Calculations on NaAlGeTe4 (space group I-4) with r²SCAN+rVV10 yield an elastic shear modulus of 8 GPa and a modulus of elasticity in tension of 22 GPa.
Calculations on monoclinic GaPt6La2 (space group C2/m, #12) with r2SCAN yield an elastic shear modulus of 48.5 GPa, a modulus of elasticity in tension of 132 GPa, a Poisson's ratio ν of 0.36, a density of 14.6 g/cm³, a hydrostatic bulk modulus of 154 GPa and a universal anisotropy index A^U of 0.50.
Calculations on BaSnF6 (space group Fm-3m) with r2SCAN yield an elastic shear modulus of 14.6 GPa, a modulus of elasticity in tension of 39.3 GPa, a Poisson's ratio ν of 0.35, a density of 3.24 g/cm³, a hydrostatic bulk modulus of 43.3 GPa and a universal anisotropy index A^U of 13.
Calculations on CaFeSn(PO4)3 (space group R3c) with r²SCAN+U yield an elastic shear modulus of 58.5 GPa, a modulus of elasticity in tension of 153 GPa, a Poisson's ratio ν of 0.31, a density of 3.50 g/cm³, a hydrostatic bulk modulus of 133 GPa and a universal anisotropy index A^U of 0.02.
With r2SCAN, we obtain for cubic Ti3PS3 (space group I4132, #214) an elastic shear modulus of 63.6 GPa, a modulus of elasticity in tension of 154 GPa, a Poisson's ratio ν of 0.21, a density of 3.76 g/cm³, a hydrostatic bulk modulus of 88.6 GPa and a universal anisotropy index A^U of 0.41.
Calculations on β-barium tetraborate with r2SCAN yield an elastic shear modulus of 127 GPa, a modulus of elasticity in tension of 307 GPa, a Poisson's ratio ν of 0.21, a density of 4.55 g/cm³, a hydrostatic bulk modulus of 174 GPa and a universal anisotropy index A^U of 0.07. In experiments on BaB4O7 (monoclinic, P21/c), the density is 3.57 g/cm³ (single crystal).
With r2SCAN, we obtain for Fe53P (space group R32) an elastic shear modulus of 52 GPa and a modulus of elasticity in tension of 141 GPa.
Calculations on Ba2MnTaO6 (space group Pnma) with r²SCAN+U yield an elastic shear modulus of 85.5 GPa, a modulus of elasticity in tension of 214 GPa, a Poisson's ratio ν of 0.25, a density of 7.49 g/cm³, a hydrostatic bulk modulus of 140 GPa and a universal anisotropy index A^U of 0.27.
Calculations on orthorhombic calcium indium sulfide (space group Imma, #74) with r2SCAN yield an elastic shear modulus of 23 GPa and a modulus of elasticity in tension of 62 GPa.
Calculations on hexagonal Al3AgSc2 (space group P-6m2, #187) with r2SCAN yield an elastic shear modulus of 60.6 GPa, a modulus of elasticity in tension of 148 GPa, a Poisson's ratio ν of 0.22, a density of 4.18 g/cm³, a hydrostatic bulk modulus of 87.2 GPa and a universal anisotropy index A^U of 0.24.
Calculations on trigonal IrScFeO6 (space group P-31c, #163) with r²SCAN+U yield an elastic shear modulus of 87.0 GPa, a modulus of elasticity in tension of 225 GPa, a Poisson's ratio ν of 0.29, a density of 6.61 g/cm³, a hydrostatic bulk modulus of 176 GPa and a universal anisotropy index A^U of 0.40.
Calculations on La2Pd4AgGe3 (space group P-4m2) with r2SCAN yield an elastic shear modulus of 23.3 GPa, a modulus of elasticity in tension of 65.4 GPa, a Poisson's ratio ν of 0.40, a density of 8.62 g/cm³, a hydrostatic bulk modulus of 113 GPa and a universal anisotropy index A^U of 1.7.